First-principles data

At the HSE06 hybrid DFT level, AuCu2Ta3Zn6 (Cmmm, no. 65) shows a unit cell volume (Z = 2) of 360.8 Å³.
According to PET-MAD-S 1.6 (machine-learned potential), F6GaRbSn (P1, no. 1) (remark: doubtful) has a unit cell volume of 144.9 Å³ and a number of formula units Z of 1.
According to r2SCAN meta-GGA, CaPd2Sr (Fm-3m, no. 225) has a unit cell volume of 376.2 Å³, a number of formula units Z of 4 and a volume per atom of 23.51 Å³.
According to revPBE+D3, 2H epsilon-gallium selenide has a unit-cell volume (8 atoms) of 204.7 Å³.
According to DFT (PBEsol), C3Si5 (Amm2, no. 38) has a unit cell volume (16 atoms) of 198.7 Å³.
According to PET-OMat-S (machine-learned potential), ordered Zr0.5Ti1.5Si (Fmm2, no. 42) has a cell volume (24 atoms) of 399.2 Å³ and a volume per atom of 16.63 Å³.
According to EAM (force field), Co6FePd (P3m1, no. 156) has a unit cell volume of 93.91 Å³ and a number of formula units Z of 1.
According to optB88-vdW, Sn6STe5 (P-3m1) has a unit cell volume (Z = 1) of 377.9 Å³.
At the r2SCAN meta-GGA level, La2FeCoGe4 (Amm2) shows a unit cell volume of 316.2 Å³, a number of atoms in the cell of 16 and a volume per atom of 19.76 Å³.
According to CHGNet 0.3.0 (machine-learned potential), AgAsSr (P63/mmc, no. 194) has a unit cell volume of 151.7 Å³ and a number of atoms in the cell of 6.
According to EAM (force field), AgCuAl (P3m1) has a conventional cell volume of 46.09 Å³ and a number of atoms in the cell of 3.
According to vdW-DF3-opt1, GaSrZn (P63/mmc, no. 194) has a cell volume V (6 atoms) of 142.5 Å³.